Simulation summary

| Crystal | Symmetry | Method | Result |
|---|---|---|---|
| Sn₃SSe₂ | No. 164 | PBE | conventional cell volume (6 atoms) 160.0 Å³ |
| CrO₂ (chromium dioxide) | No. 122 | r²SCAN+U | conventional cell volume (Z = 4) 201.0 Å³; volume per atom 16.75 Å³ |
| La₂V₂C₃ | No. 12 | PBEsol | conventional cell volume (14 atoms) 217.2 Å³ |
| LaZn2 | Imma | PBE | conventional cell volume 271.4 Å³; number of atoms in the cell 12 |
| Mg₅Zn | No. 38 | r²SCAN | conventional cell volume 249.4 Å³; number of formula units Z 2 |
| C₁₈H₁₀Cl₂O₂S₂ | No. 2 | HSE06+D3(BJ) | conventional cell volume 378.9 Å³; number of atoms in the cell 34; volume per atom 11.14 Å³ |
| fluorite-type nickel disilicide | - | PBEsol | conventional cell volume 156.4 Å³; number of atoms in the cell 12 |
| MnFeB | Fmmm | r²SCAN | conventional cell volume (Z = 8) 223.7 Å³ |
| TaPtSi | No. 62 | HSE06 | conventional cell volume 180.1 Å³; number of atoms in the cell 12; volume per atom 15.01 Å³ |
| Al₅N₃PAs | No. 20 | HSE06 | conventional cell volume (40 atoms) 559.5 Å³ |
| LiZnN | F-43m | rVV10 | conventional cell volume 121.3 Å³; number of formula units Z 4 |
| EuAu₂Ga₂ | No. 139 | r²SCAN | conventional cell volume 207.9 Å³; number of atoms in the cell 10 |
| C6F15P | R-3 | MACE-MPA-0+D3(BJ) (machine-learned potential) | conventional cell volume (hexagonal axes, 132 atoms) 1823 Å³ |
| Sr4Sm4Ga3AlO16 | P-1 | r²SCAN | conventional cell volume 359.2 Å³; number of formula units Z 1 |
| Cs₂HfI₆ (caesium hafnium iodide) | No. 225 | r²SCAN+rVV10 | conventional cell volume (36 atoms) 1553 Å³ |
| V₆IrSi | No. 200 | r²SCAN | conventional cell volume 105.1 Å³; number of formula units Z 1 |
| BaAu2Se2 | C2/c | r²SCAN+rVV10 | conventional cell volume 577.2 Å³; number of atoms in the cell 20; volume per atom 28.86 Å³ |
| LaTaO₄ (lanthanum tantalate) | No. 65 | PBEsol | conventional cell volume 175.1 Å³; number of atoms in the cell 12 |
| Pt₃Au₂ | No. 164 | mBEEF | conventional cell volume (Z = 1) 77.52 Å³ |
| half-Heusler NbFeBi | - | PET-OMat-S (machine-learned potential) | conventional cell volume 226.1 Å³; number of atoms in the cell 12 |
| TiAg₂Al | No. 225 | MACE-MPA-0 (machine-learned potential) | conventional cell volume 266.0 Å³; number of formula units Z 4 |
| K₂CdGeS₄ | No. 82 | r²SCAN+SOC | conventional cell volume 432.7 Å³; number of formula units Z 2; volume per atom 27.04 Å³ |
| Ga2AlPSb2 | I-4m2 | r²SCAN | conventional cell volume 312.2 Å³; number of atoms in the cell 12; volume per atom 26.01 Å³ |
| K2BeTiO4 | I-4 | r²SCAN+rVV10 | conventional cell volume 221.4 Å³; number of atoms in the cell 16 |
| Pd₂CuGe | No. 225 | BEEF-vdW | conventional cell volume (16 atoms) 234.7 Å³ |
| NaCaBiI6 | P312 | vdW-DF-cx | conventional cell volume (9 atoms) 358.3 Å³ |
| PtSiS | No. 29 | HSE06 | conventional cell volume 192.8 Å³; number of formula units Z 4; volume per atom 16.07 Å³ |
| Mg₃Zr₂ | No. 166 | LDA | conventional cell volume (hexagonal axes) 327.0 Å³; number of atoms in the cell 15; volume per atom 21.80 Å³ |
| RhNi₄ | No. 139 | PBEsol | conventional cell volume 111.4 Å³; number of formula units Z 2 |
| MgSn2Sb2 | Cmc21 | r²SCAN | conventional cell volume (Z = 4) 586.3 Å³ |
| double perovskite strontium zinc tungstate | No. 14 | r²SCAN | conventional cell volume (Z = 2) 250.2 Å³ |
| Sr₄Au₃Sb | No. 139 | PET-OMAD-S (machine-learned potential) | conventional cell volume (Z = 2) 445.6 Å³ |